First-principles data

## tetragonal ZrPt2Zn (P4/mmm)
DFT (PBEsol) results
lowest optical phonon at the zone centre (negative if imaginary): 65.96 cm⁻¹

## hexagonal W3Te4 (P6_3/m), uniaxial ε_[1-100] = +3%, ε⊥ = 0
PET-OMat-S (machine-learned potential) results
lowest optical phonon at the zone centre (negative if imaginary): 41.60 cm⁻¹

## K2AgLaCl6 (Fm-3m)
DFT (PBEsol) results
lowest optical phonon at the zone centre (negative if imaginary): -64.41 cm⁻¹
mean electronic relative permittivity: 3.071
long-wavelength refractive index (mean over directions): 1.752
birefringence (extraordinary less ordinary index): 0.000

## Ti3NiRh2 (P4/mmm)
DFT (PBEsol) results
lowest optical phonon at the zone centre (negative if imaginary): 69.63 cm⁻¹

## cubic LiCu3TiS4 (P-43m)
HISS results
lowest optical phonon at the zone centre (negative if imaginary): 80.80 cm⁻¹

## hexagonal BiTeCl (bismuth tellurium chloride) (P6_3mc)
rev-vdW-DF2 results
lowest optical phonon at the zone centre (negative if imaginary): 20.26 cm⁻¹
mean lattice thermal conductivity at 300 K: 2.345 W/(m K)
lattice thermal conductivity across the c axis at 300 K: 3.147 W/(m K)
lattice thermal conductivity along the c axis at 300 K: 0.741 W/(m K)
mean lattice thermal conductivity at 300 K with a single isotope of each element: 2.357 W/(m K)

## trigonal In2NP (P3m1), at 1 gigapascals
DFT (PBEsol) results
lowest optical phonon at the zone centre (negative if imaginary): 29.59 cm⁻¹

## hexagonal V (vanadium metal) (P6/mmm)
PET-MAD-S 1.6 (machine-learned potential) results
lowest optical phonon at the zone centre (negative if imaginary): -203.3 cm⁻¹

## alpha-yttrium dicarbide, +2% uniaxial deformation along [110]
N12 results
lowest optical phonon at the zone centre (negative if imaginary): 294.8 cm⁻¹

## tetragonal Ag2Au (I4/mmm), (001) biaxial strain, ε∥ = +3%, ε⊥ = 0
MACE-MPA-0 (machine-learned potential) results
lowest optical phonon at the zone centre (negative if imaginary): 63.27 cm⁻¹

## cubic spinel cadmium indium oxide, +1% uniaxial deformation along [001]
PET-OMat-S (machine-learned potential) results
lowest optical phonon at the zone centre (negative if imaginary): 80.66 cm⁻¹

## tetragonal SnMo2CGe2 (I-4m2)
DFT (PBEsol) results
lowest optical phonon at the zone centre (negative if imaginary): -29.94 cm⁻¹

## cubic BaSrCrTaO6 (F-43m), at 2 gigapascals
DFT (r2SCAN) results
remark: not the ground state
lowest optical phonon at the zone centre (negative if imaginary): 87.20 cm⁻¹

## Al2B2P3As (P3m1), +3% shear strain between [0001] and [11-20]
PET-OMat-S (machine-learned potential) results
lowest optical phonon at the zone centre (negative if imaginary): 63.08 cm⁻¹

## tetragonal YTi2N3 (I4/mmm), at 3 gigapascals
SevenNet-0 (machine-learned potential) results
lowest optical phonon at the zone centre (negative if imaginary): 155.4 cm⁻¹

## VRh (Pmma), on the lattice of CrRh
hybrid DFT (HSE06) results
lowest optical phonon at the zone centre (negative if imaginary): -89.33 cm⁻¹

## tetragonal AgAu5Ga2 (I4/mmm)
DFT (r2SCAN) results
lowest optical phonon at the zone centre (negative if imaginary): -48.15 cm⁻¹

## rhombohedral Te2Se (R3m), +1.2% isotropic strain within the (0001) plane
rev-vdW-DF2 results
lowest optical phonon at the zone centre (negative if imaginary): 85.98 cm⁻¹
mean lattice thermal conductivity at 300 K: 2.629 W/(m K)
lattice thermal conductivity across the c axis at 300 K: 3.452 W/(m K)
lattice thermal conductivity along the c axis at 300 K: 0.984 W/(m K)
mean lattice thermal conductivity at 300 K with a single isotope of each element: 2.652 W/(m K)

## tetragonal Fe3CoMn2 (P4/mmm)
MEAM (force field) results
lowest optical phonon at the zone centre (negative if imaginary): 74.09 cm⁻¹

## rhombohedral Al4BAs3Sb2 (R3m), at 0.5 gigapascals
DFT (PBEsol) results
lowest optical phonon at the zone centre (negative if imaginary): 36.77 cm⁻¹

## monoclinic MnTa2Se4 (C2/m)
PET-OMat-S (machine-learned potential) results
lowest optical phonon at the zone centre (negative if imaginary): 78.96 cm⁻¹

## rhombohedral InAl3BAs5 (R3m)
MACE-MPA-0 (machine-learned potential) results
lowest optical phonon at the zone centre (negative if imaginary): 37.19 cm⁻¹

## cubic ordered CsCl0.25Br0.75 (Pm-3m), fixed Fr4ClBr3 cell
DFT (PBEsol) results
lowest optical phonon at the zone centre (negative if imaginary): 27.40 cm⁻¹
mean electronic relative permittivity: 2.524
long-wavelength refractive index (mean over directions): 1.589
birefringence (extraordinary less ordinary index): 0.000

## orthorhombic ordered RhCd0.5Hg1.5 (Cmmm), -1.5% uniaxial deformation along [010]
PET-OMat-S (machine-learned potential) results
lowest optical phonon at the zone centre (negative if imaginary): 57.71 cm⁻¹

## trigonal BaSnSb2O8 (P-3m1)
r²SCAN+D3(BJ)-ATM results
lowest optical phonon at the zone centre (negative if imaginary): -103.6 cm⁻¹
mean electronic relative permittivity: 3.320
long-wavelength refractive index (mean over directions): 1.822
birefringence (extraordinary less ordinary index): -0.040

## monoclinic ordered Sn0.25Si0.25Ge0.5 (Pm), uniaxial ε_[010] = +2%, ε⊥ = 0
DFT (r2SCAN) results
lowest optical phonon at the zone centre (negative if imaginary): 51.78 cm⁻¹

## rhombohedral Y2Sc3In2N7 (R3m), -3% isotropic strain within the (0001) plane
PET-OMat-S (machine-learned potential) results
lowest optical phonon at the zone centre (negative if imaginary): 62.60 cm⁻¹

## orthorhombic HfMoGa (Imma)
DFT (PBEsol) results
lowest optical phonon at the zone centre (negative if imaginary): 103.6 cm⁻¹
electron-phonon coupling constant λ: 0.474
electrons' mean free path at 300 K: 4.588 nm

## monoclinic ordered In0.75Ga0.25P0.5Sb0.5 (C2/m)
DFT (PBEsol) results
lowest optical phonon at the zone centre (negative if imaginary): 42.57 cm⁻¹

## tetragonal LaAuZn2Ge (I4mm)
DFT (PBEsol) results
lowest optical phonon at the zone centre (negative if imaginary): 63.00 cm⁻¹
resistivity from phonons at 300 K (in the basal plane): 23.63 μΩ cm
resistivity from phonons at 300 K (along c): 29.46 μΩ cm
electron-phonon coupling constant λ: 0.445
electrons' mean free path at 300 K: 6.957 nm

## triclinic ordered Li2SnSe1.5S0.5Te (P1)
DFT (r2SCAN) results
lowest optical phonon at the zone centre (negative if imaginary): 38.53 cm⁻¹
mean electronic relative permittivity: 5.537
long-wavelength refractive index (mean over directions): 2.353

## hexagonal TaNb2AlB8 (P6/mmm)
DFT (PBEsol) results
lowest optical phonon at the zone centre (negative if imaginary): 111.1 cm⁻¹
resistivity from phonons at 300 K (in the basal plane): 11.13 μΩ cm
resistivity from phonons at 300 K (along c): 18.98 μΩ cm
electron-phonon coupling constant λ: 0.456
electrons' mean free path at 300 K: 9.377 nm